Hf$_{9}$Re$_{4}$Co (P6$_{3}$/mmc, hexagonal), O in an interstitial position; DFT-r2SCAN; binding energy of one added O atom 5.61 eV; volume that one added O atom takes up 0.3 Å³; change of the cell's net moment with one O atom added 0.00 μB
Nb5MoSb2 (P42/nnm), interstitial O; DFT-r2SCAN (remark: in a cell of 16 atoms); binding energy of one added O atom 2.07 eV; volume that one added O atom takes up 11.3 Å³
ordered TiGe$_{0.5}$Si$_{1.5}$ (C222$_{1}$, orthorhombic), O in an interstitial position; DFT-r2SCAN (remark: in a cell of 12 atoms); binding energy of one added O atom 1.35 eV; volume that one added O atom takes up 9.8 Å³